{"formula": "Ir(111) on La2SiO5(100) (X1 oxyorthosilicate structure)", "xc": "r²SCAN+rVV10", "spacing [Å]": 2.22}
{"formula": "Cu3Au (111) on top of zircon-structured HfSiO4 (100)", "xc": "r²SCAN+rVV10", "spacing [Å]": 2.02}
{"formula": "Tl(0001) on LaGaO3(100) (orthorhombic perovskite structure)", "xc": "r²SCAN+rVV10", "spacing [Å]": 2.41}
{"formula": "Co (0001) on top of rhombohedral trifluoride-structured AlF3 (10−10)", "xc": "r²SCAN+rVV10", "spacing [Å]": 2.40}
{"formula": "Ni (001) on top of fluorite-structured PbF2 (110)", "xc": "r²SCAN+rVV10", "spacing [Å]": 2.07}
{"formula": "Cd (0001) on top of SiC (110) (zinc blende type)", "xc": "r²SCAN+rVV10", "spacing [Å]": 2.22}
{"formula": "Co (0001) on top of lithium niobate-structured LiTaO3 (11−20)", "xc": "r²SCAN+rVV10", "spacing [Å]": 1.51}
{"formula": "Ir (111) on top of Si-terminated X1 oxyorthosilicate-structured La2SiO5 (010)", "xc": "r²SCAN+rVV10", "spacing [Å]": 2.08}
{"formula": "Ir(001) on TiO2(101) (rutile structure)", "xc": "r²SCAN+rVV10", "spacing [Å]": 1.53}
{"formula": "Co (0001) on top of HfO2 (100) (polar orthorhombic hafnia type)", "xc": "r²SCAN+rVV10", "spacing [Å]": 1.53}
{"formula": "La (111) on top of fluorite-structured CaF2 (111)", "xc": "r²SCAN+rVV10", "spacing [Å]": 2.53}
{"formula": "Bi(0001) on MgWO4(−111) (wolframite structure)", "xc": "r²SCAN+rVV10", "spacing [Å]": 2.25}
{"formula": "Cr (110) on top of wurtzite-structured GaN (11−20)", "xc": "r²SCAN+rVV10", "spacing [Å]": 1.71}
{"formula": "Ga (010) on top of lithium metasilicate-structured Li2SiO3 (100)", "xc": "r²SCAN+rVV10", "spacing [Å]": 2.78}
{"formula": "Ir (001) on top of ZrO2 (−111) (baddeleyite type)", "xc": "r²SCAN+rVV10", "spacing [Å]": 1.53}
{"formula": "Co (0001) on top of rock salt-structured HfC (110)", "xc": "r²SCAN+rVV10", "spacing [Å]": 1.46}